{"compound": "BaCsSe4U", "space_group": "Cmcm", "method": "r2SCAN+rVV10", "zz component of the Cs electric-field-gradient tensor in its principal axis system [×10²¹ V/m²]": -1.61, "Cs quadrupolar asymmetry parameter ηQ": 0.39, "abs(CQ) for Cs [MHz]": 0.133, "highest pure quadrupole resonance frequency of cesium [MHz]": 0.028, "zz component of the Ba electric-field-gradient tensor in its principal axis system [×10²¹ V/m²]": -4.04, "Ba quadrupolar asymmetry parameter ηQ": 0.16}
{"compound": "Ag2EuS4Sn", "space_group": "I222", "method": "r2SCAN", "zz component of the Sn electric-field-gradient tensor in its principal axis system [×10²¹ V/m²]": 0.62, "Sn quadrupolar asymmetry parameter ηQ": 0.16, "zz component of the S electric-field-gradient tensor in its principal axis system [×10²¹ V/m²]": 11.0, "S quadrupolar asymmetry parameter ηQ": 0.61, "abs(CQ) for S [MHz]": 18.5, "highest pure quadrupole resonance frequency of sulfur [MHz]": 9.83}
{"compound": "S4Sc8Sn", "space_group": "I4/m", "method": "r2SCAN", "zz component of the Sn electric-field-gradient tensor in its principal axis system [×10²¹ V/m²]": 6.39, "Sn quadrupolar asymmetry parameter ηQ": 0.00, "zz component of the S electric-field-gradient tensor in its principal axis system [×10²¹ V/m²]": 1.22, "S quadrupolar asymmetry parameter ηQ": 0.03, "abs(CQ) for S [MHz]": 2.04, "highest pure quadrupole resonance frequency of sulfur [MHz]": 1.02}
{"compound": "AgMgSn", "space_group": "I4/mmm", "method": "r2SCAN", "zz component of the Sn electric-field-gradient tensor in its principal axis system [×10²¹ V/m²]": -4.33, "Sn quadrupolar asymmetry parameter ηQ": 0.00}